crystal  symmetry  system  theory  remark  result
Y3Ni8Al  R3m  -  DFT (r2SCAN)  -  real part ε_1 of the complex permittivity for 633 nm light -4.5; ε_2 at 633 nm 20
Fe2O2(TeO3)  P2_1/c  -  r²SCAN+U  -  square root of the a-axis mean-square displacement of Fe at 298 K 0.074 Å; rms displacement of Fe along the b axis at 298 K 0.068 Å; rms displacement of Fe along c at 298 K 0.065 Å; square root of the a-axis mean-square displacement of Te at 298 K 0.068 Å; rms displacement of Te along the b axis at 298 K 0.076 Å; rms displacement of Te along c at 298 K 0.071 Å
Cs2PtPa3O12  R-3m  -  hybrid DFT (HSE06)  -  calculated direct band gap 0.87 eV
PbB2S4  Cccm  -  DFT (r2SCAN)  -  electron density-of-states effective mass 1.7 m0; conduction band effective density of states N_c at 300 K 5.7e+19 cm^-3; CB1–CB2 separation 0.26 eV; hole effective mass 0.63 m0; density of states effective mass of holes 1.3 m0; effective density of states in the valence band at 300 K 3.8e+19 cm^-3
Sc2GeSe  R-3m  -  DFT (r2SCAN)  -  α_V/3 at 300 K 11.8 10⁻⁶/K; linear thermal expansivity α averaged over the range 300–1000 K 12.3 10⁻⁶/K; fully quasi-harmonic thermal expansion coefficient at 300 K 12.5 10⁻⁶/K; electronic part of the thermal expansion -0.1 10⁻⁶/K; mode-averaged Grüneisen parameter ⟨γ⟩ at T = 300 K 1.49; thermal pressure coefficient γ_V at 300 K 2.8 MPa/K
ScCrB4  Cmmm  -  DFT (r2SCAN)  -  a 7.097 Å; unit cell dimension b 9.118 Å; c-axis lattice parameter 3.307 Å; volumetric mass density 4.351 g/cc; mean nearest-neighbour distance 1.931 Å
Ta4VWMn2  P4/mmm  2 + 2 superlattice  DFT (PBEsol)  -  calculated band gap 0.0 eV
Sr2MgSb2  Cmc2_1  negative charge carriers (e⁻)  HSE06 + SOC  -  maximum PF/τ at 600 K with a Seebeck coefficient of at least 100 μV/K in magnitude 9.5 ×10¹⁰ W/(m K² s); maximum PF/τ at 900 K with a Seebeck coefficient of at least 100 μV/K in magnitude 19 ×10¹⁰ W/(m K² s)
NiZnAl4  I4_1/amd  -  DFT (r2SCAN)  -  imaginary part of the interband dielectric function at 0.5 eV 48; imaginary part of the interband dielectric function at 0.75 eV 20; imaginary part of the interband dielectric function at 1 eV 8.0; imaginary part of the interband dielectric function at 1.25 eV 4.5; imaginary part of the interband dielectric function at 1.5 eV 3.4; imaginary part of the interband dielectric function at 2 eV 6.4
CaPtAuAl5  Imm2  -  DFT (r2SCAN)  -  C_abs/V of a small sphere in water (400–700 nm) 13 μm²/μm³; C_abs/V of a small sphere in water (700–1350 nm) 5.2 μm²/μm³
CuO  R3m  ε_biax = +0.8% in the (0001) plane  DFT (r2SCAN)  -  density of electronic states g(E) within roughly 0.2 eV on either side of the Fermi level 1.189 states/eV per atom; energy relative to the unstrained structure 0.554 meV per atom; average in-plane stress (tensile positive) 1.030 GPa
Zr4RhC2  Cmcm  -  DFT (r2SCAN)  -  bare plasma frequency ω_pl 2.73 eV; RMS Fermi velocity 3.51 ×10⁵ m/s; electrical resistivity times electron MFP 25.7 ×10⁻¹⁶ Ω m²; smallest intraband plasma frequency 1.90 eV; largest intraband plasma frequency 3.89 eV; resistivity–mean free path product along the best axis 14.7 ×10⁻¹⁶ Ω m²
LaInS2  R-3m  -  PET-MAD-S 1.6 (machine-learned potential)  -  arithmetic mean of the Voigt and Reuss shear moduli 18.71 GPa; isotropic Young's modulus in the Voigt–Reuss–Hill (VRH) scheme 49.46 GPa; stiffness matrix element C11 78.91 GPa; stiffness matrix element C12 33.36 GPa; stiffness matrix element C13 32.55 GPa; stiffness matrix element C33 63.90 GPa
Mg2MoRh3  P4/mmm  -  DFT (r2SCAN)  -  color coordinate L* 82; color coordinate a* 2; CIELAB yellow-blue coordinate b* 4; chroma (C*_ab) 5
ordered AlOI0.75Br0.25  Cm  in the unit cell of Sc4O4I3Br  r²SCAN+D3(BJ)  -  mean nearest-neighbour distance 2.090 Å; average Al-site bond length (4 nearest neighbors) 2.002 Å
a-Si38C32N30 (at.%, mass density 2.370 g cm⁻³)  -  -  r²SCAN+rVV10  a learned potential made the glass  Young's modulus E 169.530 GPa; average CN 3.330; average nearest-neighbor bond length 1.767 Å; E_form -0.188 eV atom⁻¹; pressure -4.250 GPa